Simulation summary

With r²SCAN+U, we obtain for K6CoF8 in R-3m a total magnetic moment of 3.0 μB per formula unit. With r²SCAN, we obtain for Sc4Co3Pt in Pmmm a net moment of 1.15 μB/formula unit. With r²SCAN+rVV10, we obtain for CsLa2YTe4 in R-3m a total magnetic moment per formula unit of 0.00 μB. Calculations on Li3Y2IrI4 in R-3m with r²SCAN+rVV10 yield a net magnetic moment of 0.00 μB/formula unit. Calculations on AlZr4N3 in P63/mmc with revTPSS yield a total moment μ_tot of 0.00 μB per formula unit. With r²SCAN, we obtain for LiZn2AlS4 in I-42m a total magnetic moment of 0.00 μB/formula unit. Calculations on HfSnTe4 in Pmn21 with r²SCAN+rVV10 yield a total magnetic moment of 0.00 μB/formula unit. Calculations on SrBeSi in P63/mmc with r²SCAN+rVV10 yield a total magnetic moment per formula unit of 0.00 μB. Calculations on Mo7Tc2Pb in Cmcm with GGA-PBEsol yield a net magnetic moment of 0.00 μB/formula unit. With r²SCAN+rVV10, we obtain for SiTeSe in P-1 a net magnetic moment of 0.00 μB per formula unit. With r²SCAN, we obtain for Li2Zr5N6 in R-3m a net moment of 0.00 μB/formula unit. With LDA, we obtain for Ru6Co6CuNi3 in Fmm2 (remark: another spin order may be lower) a magnetic moment per formula unit of 9.52 μB. With r²SCAN, we obtain for Ba2Ni3S5 in Cmmm (remark: another spin order may be lower) a total spin moment of 3.13 μB per formula unit. Calculations on CeCuOS in P4/nmm with SOGGA yield a magnetic moment of 0.97 μB per formula unit. Calculations on Co2Cu5 in R-3m with LDA (remark: another spin order may be lower) yield a total magnetic moment of 3.11 μB per formula unit. With r²SCAN, we obtain for SrZr(BO3)2 in R-3 a total magnetic moment of 0.00 μB per formula unit. Calculations on HfSn2O6 in P21/c with r²SCAN+rVV10 yield a net magnetic moment of 0.00 μB/formula unit. Calculations on Ru3HgC in Pm-3m with LDA (VWN) yield a total magnetic moment of 0.00 μB/formula unit. Calculations on ZrSb in Fm-3m with r²SCAN yield a total magnetic moment per formula unit of 0.00 μ_B. With HSE06, we obtain for Mg3Al3N5 in P1 a net magnetic moment of 0.00 μB per formula unit. Calculations on LaAl3C3 in P-6m2 with r²SCAN yield a total spin moment of 0.00 μB/formula unit. Calculations on Y3Zr2Sb3 in P63/mcm with r²SCAN yield a magnetic moment per formula unit of 0.00 μB. With r²SCAN, we obtain for Mg4Hg3P2 in I4/mmm a magnetic moment of 0.00 μB per formula unit. Calculations on Mg4CdTe5 in I-4 with r²SCAN+rVV10 yield a magnetic moment of 0.00 μB/formula unit.